At the DFT (LDA) level, lithium ruthenate (space group #71) (remark: another spin order may be lower) shows a total spin moment per formula unit of 0.84 μB.
According to DFT-PBEsol, CrNbO4 (space group Cmmm) (remark: other calculations of this phase find no net moment) has a net moment per formula unit of 2.99 μB.
At the DFT-r2SCAN level, Tl3MnFeSe4 (space group #1) shows a magnetic moment of 0.00 μB per formula unit.
At the HSE06+D3 level, strontium selenite (space group #62) shows a magnetic moment of 0.00 μB per formula unit.
At the r²SCAN+rVV10 level, dititanium trisulfide (space group #12) (remark: the magnetic order is undecided) shows a total magnetic moment of 0.09 μB/formula unit.
According to DFT-HSE06, columbite cobalt(II) niobate has a magnetic moment per formula unit of 3.00 μB.
At the PBE+U level, FeCo3Si2O8 (space group #74) (remark: another spin order may be lower) shows a magnetic moment of 0.99 μB/formula unit.
At the DFT-r2SCAN level, matlockite (lead chloride fluoride) shows a net magnetic moment of 0.00 μB per formula unit.